Calculated properties

pyrochlore Dy2Ti2O7, ion: Cu, by: interstitial, directions: 1 by a search for hops corrected in HSE06 (with a learned potential, which alone relaxed some or all structures) → copper interstitial migration energy along the most favorable pathway (HSE06) 1.24 eV